Computed values

Q: What does r2SCAN give for Am6 Hf1 O12 (R-3)?
A: The D(EF) is 0.55 per eV per atom.

Q: What does r2SCAN give for Zr5N6 (C2/m)?
A: The D(EF) is 0.25 per eV per atom.

Task: estimate the r2SCAN result for Cd3 Cs4 F12 Rb1 (Im-3m).
Answer: D(EF) 0.23 per eV per atom

Task: estimate the r2SCAN result for Pd2 Zn1 (Pnma).
Answer: D(EF) 0.23 per eV per atom

Task: estimate the r2SCAN result for VFe2Pd9 (P4/mmm).
Answer: D(EF) 0.59 per eV per atom

Task: estimate the r2SCAN result for BaRh2Ga (R-3m).
Answer: D(EF) 0.78 per eV per atom

Task: estimate the r2SCAN result for La4Zn2O (I4/mmm).
Answer: D(EF) 0.41 per eV per atom

Task: estimate the r2SCAN result for As1 La2 Pd6 (C2/m).
Answer: D(EF) 0.70 per eV per atom

Task: estimate the r2SCAN result for Ca2 Ru1 Zn2 (Immm).
Answer: D(EF) 0.55 per eV per atom

Q: What does r2SCAN+rVV10 give for Bi3 In4 (R-3)?
A: The D(EF) is 0.44 per eV per atom.

Q: What does r2SCAN+U+rVV10 give for Ag5CuCl8 (I-4)?
A: The D(EF) is 0.51 per eV per atom.

Q: What does r2SCAN+rVV10 give for Nb2 Te6 Zr1 (C2/m)?
A: The D(EF) is 0.27 per eV per atom.

Task: estimate the r2SCAN result for Pd8Zn (I4/mmm).
Answer: D(EF) 1.39 per eV per atom

Q: What does r2SCAN give for Cu2 Ga3 La2 (Cmcm)?
A: The D(EF) is 0.78 per eV per atom.

Task: estimate the r2SCAN result for Nb15 W1 (Cmmm).
Answer: D(EF) 1.29 per eV per atom

Q: What does r2SCAN give for Ca1 Ga1 Mg1 Pt1 (Cmc2₁)?
A: The D(EF) is 0.39 per eV per atom.